- F_i at the Al(001)/Si(001) interface, 1.69 x 10^14 cm^-2: HSE06 (remark: another sort of site lies lower; a lone dopant may differ; an idealized interface; the same calculation in r2SCAN failed its lab check) electron Schottky barrier height shift, doped minus undoped -0.01 eV